compound & symmetry & functional & remark & result \\
\hline
K$_2$NaTaNb$_2$O$_9$ & Pm, No. 6 & DFT (r2SCAN) & - & cell volume V (15 atoms) 191.1 Å³; volume per atom 12.74 Å³ \\
Na2Zn(SeO4)2·2H2O & P-1 & r²SCAN+rVV10 & - & cell volume V (19 atoms) 199.7 Å³ \\
ullmannite-type IrSbS & - & DFT (r2SCAN) & - & cell volume V 224.1 Å³; number of atoms in the cell 12 \\
sodium azide & R$\bar{3}$m, No. 166 & DFT-PBEsol & - & cell volume V (hexagonal axes, 12 atoms) 174.8 Å³ \\
OsSn & P213 & DFT (r2SCAN) & - & cell volume V (Z = 4) 139.5 Å³ \\
NaLiSi$_2$ & Imm2, No. 44 & DFT-PBE & - & cell volume V 212.1 Å³; number of formula units Z 2; volume per atom 26.51 Å³ \\
Ta$_4$VCr$_2$N$_7$ & C2/m, No. 12 & DFT-PBEsol & doubtful & cell volume V (28 atoms) 272.4 Å³ \\
TaWNb2P4 & Amm2 & DFT (r2SCAN) & - & cell volume V (Z = 2) 248.1 Å³ \\